DFT results

At the r2SCAN meta-GGA level, GeOSe (P4/nmm, tetragonal) shows a conventional cell volume (6 atoms) of 120.5 Å³.
According to HSE12, Pt2Pd2Hg (Immm) has a volume of the conventional unit cell (Z = 2) of 159.4 Å³.
At the r2SCAN meta-GGA level, Ga$_2$Mo$_3$B$_2$ (Immm, orthorhombic) shows a cell volume of 174.6 Å³ and a number of formula units Z of 2.
At the MEAM (force field) level, PdCo$_2$ (P$\bar{3}$m1, trigonal) shows a cell volume of 37.37 Å³ and a number of atoms in the cell of 3.
According to r²SCAN+U, NiCuF$_4$ (Cmmm, orthorhombic) has a unit cell volume (12 atoms) of 133.2 Å³ and a volume per atom of 11.10 Å³.
According to AM05, NbLaBa$_2$O$_6$ (C2/m, monoclinic) has a volume of the conventional unit cell (20 atoms) of 319.7 Å³.
At the PW91 level, Sn$_2$MgO$_5$ (Cmcm, orthorhombic) shows a unit-cell volume of 444.3 Å³, a number of atoms in the cell of 32 and a volume per atom of 13.88 Å³.
According to PBE+D3(BJ), γ-InSe has a volume of the unit cell (hexagonal axes, 12 atoms) of 351.6 Å³.
At the DFT (PBEsol) level, Pb$_2$Ge$_3$C (Cm, monoclinic) shows a conventional cell volume (12 atoms) of 285.3 Å³.
According to r2SCAN meta-GGA, Li$_4$CdAs$_2$ (R$\bar{3}$m, rhombohedral) has a unit cell volume (hexagonal axes, Z = 3) of 355.4 Å³.
At the DFT (PBEsol) level, Ga$_2$ZnPdLa (F222, orthorhombic) shows a cell volume (20 atoms) of 381.6 Å³.
According to DFT (PBEsol), Na3V6N11 (P4bm) has a cell volume V (Z = 2) of 552.2 Å³.